Simulation summary

With PET-OMat-S (machine-learned potential), we obtain for La2Ru4ZnSi3 in P-4m2 a cell volume V (Z = 1) of 179.2 Å³ and a volume per atom of 17.92 Å³.
With SevenNet-l3i5 (machine-learned potential), we obtain for ZrSiO4 in I-4m2 a cell volume V of 288.8 Å³ and a number of formula units Z of 2.
Calculations on CuCd₂ScTe₄ in Fmm2, orthorhombic with PET-OMAD-S (machine-learned potential) yield a cell volume V (32 atoms) of 1017 Å³.
With r2SCAN+rVV10, we obtain for perovskite LaLuO₃ a cell volume V of 291.6 Å³ and a number of atoms in the cell of 20.